First-principles data

According to r2SCAN, Y<sub>2</sub>Mn<sub>3</sub>Si<sub>5</sub> (space group Cm) has a mean atomic volume of 15.7 Å³ per atom.

At the GFN1-xTB (tight binding) level, Ti<sub>3</sub>InS<sub>6</sub> (space group P-3m1) shows a density of states N(E) averaged over approximately E<sub>F</sub> ± 0.4 eV of 1.703 states/eV per atom.

According to r2SCAN, a neutral Ir vacancy in IrS2 (space group Pnma) (site 4c at 0.3 0.25 0.06, Ir-rich) has a defect formation energy without geometry optimisation of 3.33 eV.

According to r2SCAN, Pd4Cu4Au (space group I4/mmm) has a σ<sub>abs</sub>/V for a small spherical nanoparticle in water at λ = 400–700 nm of 21 μm²/μm³ and a σ<sub>abs</sub>/V for a small spherical nanoparticle in water at λ = 700–1350 nm of 4.4 μm²/μm³.